First-principles data

Within HSE06, Sr2AuAs in R-3m is found to have a calculated smallest direct gap of 0.90 eV, a calculated SOC-corrected band gap of 0.38 eV and a calculated spin-orbit-corrected direct band-gap energy of 0.78 eV.
NaLiH2 in R-3m was studied in r2SCAN, where its calculated smallest direct gap equals 4.78 eV.
Within HSE06, C10H14CoN4O8 in P-1 is found to have a calculated smallest direct gap of 3.09 eV.
Within HSE06, NaLiMgTe2 in P3m1 is found to have a calculated smallest direct gap of 2.79 eV.
Within r2SCAN, CsH2ClF8 in P-1 is found to have a calculated smallest direct gap of 3.09 eV.
Within r2SCAN+rVV10, C8H12I2 in C2/c is found to have a calculated smallest direct gap of 3.40 eV and a calculated SOC-corrected band gap of 3.21 eV.
Within HSE06, RbNaAl2(CN2)4 in P21212 is found to have a calculated smallest direct gap of 4.57 eV.
Within HSE06, C26H26Cu2N8O8 in P-1 is found to have a calculated smallest direct gap of 4.02 eV.
pyrochlore yttrium dititanate (on the r2SCAN structure) was studied in LC-ωPBE, where its calculated smallest direct gap equals 9.77 eV.
Within BEEF-vdW, hexagonal InGaO3 in P63/mmc is found to have a calculated smallest direct gap of 1.53 eV. Experimentally, InGaO3 (β-Ga2O3 type, C2/m) has a band gap of 3.3 eV (approximate).
Within HSE06, K3Ac3NpS8 in R-3m is found to have a calculated smallest direct gap of 3.04 eV.
Within HSE06, NaLaI4 in P2/m is found to have a calculated smallest direct gap of 3.33 eV, a calculated SOC-corrected band gap of 3.04 eV and a calculated spin-orbit-corrected direct band-gap energy of 3.04 eV.